{"formula": "K2CuAsS4", "sg": "Fddd", "xc": "r²SCAN", "cell volume V (64 atoms) [Å³]": 1718}
{"formula": "cubic PuGe3", "sg": "Pm-3m, no. 221", "xc": "SevenNet-0 (machine-learned potential)", "remark": "not the ground state", "cell volume V (4 atoms) [Å³]": 71.55}
{"formula": "trigonal BaSr2Sn3O9", "sg": "P-3m1, no. 164", "xc": "PBE", "cell volume V [Å³]": 211.4, "number of atoms in the cell": 15}
{"formula": "cubic perovskite ThTaN3", "xc": "r²SCAN+rVV10", "cell volume V [Å³]": 65.75, "number of atoms in the cell": 5}